Simulation summary

* SrRhPdP2 (I-4m2): r2SCAN volume-normalized absorption cross section of a small nanosphere in water (400–700 nm) 19 μm²/μm³, volume-normalized absorption cross section of a small nanosphere in water (700–1350 nm) 6.6 μm²/μm³
* La2ZnIn3 (Pmm2): r2SCAN volume-normalized absorption cross section of a small nanosphere in water (400–700 nm) 18 μm²/μm³, volume-normalized absorption cross section of a small nanosphere in water (700–1350 nm) 5.0 μm²/μm³
* CuGeTa (Pnma): r2SCAN volume-normalized absorption cross section of a small nanosphere in water (400–700 nm) 13 μm²/μm³, volume-normalized absorption cross section of a small nanosphere in water (700–1350 nm) 5.1 μm²/μm³
* AlLa₂Pt₉ (Cmmm): r2SCAN volume-normalized absorption cross section of a small nanosphere in water (400–700 nm) 14 μm²/μm³, volume-normalized absorption cross section of a small nanosphere in water (700–1350 nm) 3.9 μm²/μm³
* Au₂Pd (I4/mmm): r2SCAN volume-normalized absorption cross section of a small nanosphere in water (400–700 nm) 21 μm²/μm³, volume-normalized absorption cross section of a small nanosphere in water (700–1350 nm) 5.1 μm²/μm³
* CaGa₆Y (Pmm2): r2SCAN volume-normalized absorption cross section of a small nanosphere in water (400–700 nm) 11 μm²/μm³, volume-normalized absorption cross section of a small nanosphere in water (700–1350 nm) 3.1 μm²/μm³
* CoHfZr₂ (Pnma): r2SCAN volume-normalized absorption cross section of a small nanosphere in water (400–700 nm) 13 μm²/μm³, volume-normalized absorption cross section of a small nanosphere in water (700–1350 nm) 4.1 μm²/μm³
* AsBaIr (P2₁3): r2SCAN+rVV10 volume-normalized absorption cross section of a small nanosphere in water (400–700 nm) 15 μm²/μm³, volume-normalized absorption cross section of a small nanosphere in water (700–1350 nm) 6.6 μm²/μm³
* Ac₃Al₄Sn₂ (C2/m): r2SCAN volume-normalized absorption cross section of a small nanosphere in water (400–700 nm) 15 μm²/μm³, volume-normalized absorption cross section of a small nanosphere in water (700–1350 nm) 4.1 μm²/μm³
* Ag₂LaSn₂ (P4/nmm): r2SCAN volume-normalized absorption cross section of a small nanosphere in water (400–700 nm) 16 μm²/μm³, volume-normalized absorption cross section of a small nanosphere in water (700–1350 nm) 5.8 μm²/μm³
* Zr4GaP (P4/mcc): r2SCAN volume-normalized absorption cross section of a small nanosphere in water (400–700 nm) 16 μm²/μm³, volume-normalized absorption cross section of a small nanosphere in water (700–1350 nm) 4.7 μm²/μm³
* CuNiTi₂ (P4/mmm): r2SCAN volume-normalized absorption cross section of a small nanosphere in water (400–700 nm) 15 μm²/μm³, volume-normalized absorption cross section of a small nanosphere in water (700–1350 nm) 7.6 μm²/μm³
* Ni₃Sn (Fm-3m): r2SCAN volume-normalized absorption cross section of a small nanosphere in water (400–700 nm) 27 μm²/μm³, volume-normalized absorption cross section of a small nanosphere in water (700–1350 nm) 7.3 μm²/μm³
* Al₂AuCu₅ (Pbam): r2SCAN volume-normalized absorption cross section of a small nanosphere in water (400–700 nm) 24 μm²/μm³, volume-normalized absorption cross section of a small nanosphere in water (700–1350 nm) 1.3 μm²/μm³
* MgRu₆Si₅ (Immm): r2SCAN volume-normalized absorption cross section of a small nanosphere in water (400–700 nm) 9.0 μm²/μm³, volume-normalized absorption cross section of a small nanosphere in water (700–1350 nm) 13 μm²/μm³
* ScZr₂ (C2/c): r2SCAN volume-normalized absorption cross section of a small nanosphere in water (400–700 nm) 13 μm²/μm³, volume-normalized absorption cross section of a small nanosphere in water (700–1350 nm) 4.5 μm²/μm³
* Pd7SbAs2 (I4/mmm): r2SCAN volume-normalized absorption cross section of a small nanosphere in water (400–700 nm) 22 μm²/μm³, volume-normalized absorption cross section of a small nanosphere in water (700–1350 nm) 5.8 μm²/μm³
* CaGa₄Ir₄La (P4/mmm): r2SCAN volume-normalized absorption cross section of a small nanosphere in water (400–700 nm) 17 μm²/μm³, volume-normalized absorption cross section of a small nanosphere in water (700–1350 nm) 5.1 μm²/μm³
* La3Rh2B2N3 (I4/mmm): r2SCAN volume-normalized absorption cross section of a small nanosphere in water (400–700 nm) 14 μm²/μm³, volume-normalized absorption cross section of a small nanosphere in water (700–1350 nm) 9.6 μm²/μm³
* MoS₂Te₄W₂ (P3m1): r2SCAN+rVV10 volume-normalized absorption cross section of a small nanosphere in water (400–700 nm) 6.6 μm²/μm³, volume-normalized absorption cross section of a small nanosphere in water (700–1350 nm) 0.75 μm²/μm³
* Ga₂Ni₃Sr (P6/mmm): r2SCAN volume-normalized absorption cross section of a small nanosphere in water (400–700 nm) 25 μm²/μm³, volume-normalized absorption cross section of a small nanosphere in water (700–1350 nm) 4.2 μm²/μm³
* Nb₂Ni₂Pd (P4/mbm): r2SCAN volume-normalized absorption cross section of a small nanosphere in water (400–700 nm) 8.1 μm²/μm³, volume-normalized absorption cross section of a small nanosphere in water (700–1350 nm) 4.3 μm²/μm³
* ordered Ba₀.₅Ca₂.₅Zn₂ (P4/mmm): r2SCAN volume-normalized absorption cross section of a small nanosphere in water (400–700 nm) 39 μm²/μm³, volume-normalized absorption cross section of a small nanosphere in water (700–1350 nm) 6.6 μm²/μm³
* Ca₂Ga₃Ir (R-3m): r2SCAN volume-normalized absorption cross section of a small nanosphere in water (400–700 nm) 23 μm²/μm³, volume-normalized absorption cross section of a small nanosphere in water (700–1350 nm) 4.9 μm²/μm³